First-principles data

With rev-vdW-DF2, we obtain for ReWO6 [Amm2, #38] a cell volume (16 atoms) of 201.1 Å³.
With rev-vdW-DF2, we obtain for 2H-tantalum disulfide a conventional cell volume (Z = 2) of 116.9 Å³ and a volume per atom of 19.49 Å³.
With DFT (PBEsol), we obtain for Cu3PSSe3 [Cm, #8] a cell volume (Z = 2) of 307.3 Å³.
With r²SCAN+rVV10, we obtain for HgCsF4 [C2/c, #15] a unit cell volume of 458.4 Å³ and a number of formula units Z of 4.
With DFT (PBEsol), we obtain for InSc3YN5 [Cm, #8] a unit cell volume of 241.5 Å³ and a number of atoms in the cell of 20.
Calculations on Bi3Ba4 [I-43d, #220] with DFT (r2SCAN) yield a unit cell volume (28 atoms) of 1218 Å³ and a volume per atom of 43.49 Å³.
Calculations on Ga3Pt4Sr2Si [P-4m2, #115] with DFT (r2SCAN) yield a unit cell volume of 194.3 Å³, a number of atoms in the cell of 10 and a volume per atom of 19.43 Å³.
With rVV10, we obtain for matlockite-type bismuth oxide iodide a unit cell volume of 152.5 Å³ and a number of atoms in the cell of 6.
Calculations on YOsGa2 [P63/mmc] with DFT (r2SCAN) yield a unit cell volume of 152.2 Å³ and a number of formula units Z of 2.
Calculations on HfNF [R-3m, #166] with optB88-vdW yield a unit cell volume (hexagonal axes) of 207.7 Å³ and a number of atoms in the cell of 18.
Calculations on Ca5HO4 [I4/m, #87] with r²SCAN+rVV10 yield a unit cell volume (20 atoms) of 277.6 Å³.
Calculations on Al7Nb [P4/mmm, #123] with DFT (r2SCAN) yield a unit-cell volume of 127.2 Å³ and a number of atoms in the cell of 8.
With r²SCAN+rVV10, we obtain for C10H14MnN8O2 [P-1, #2] a unit cell volume of 341.6 Å³ and a number of atoms in the cell of 35.
With DFT (r2SCAN), we obtain for LiYNi2Ge2 [Pmc21] a volume of the conventional unit cell (Z = 2) of 188.0 Å³.
Calculations on IrSi [P213] with DFT (r2SCAN) yield a unit-cell volume (8 atoms) of 106.0 Å³ and a volume per atom of 13.25 Å³.
Calculations on Ti2BaSrO6 [Amm2, #38] with DFT (r2SCAN) yield a unit cell volume (20 atoms) of 249.3 Å³.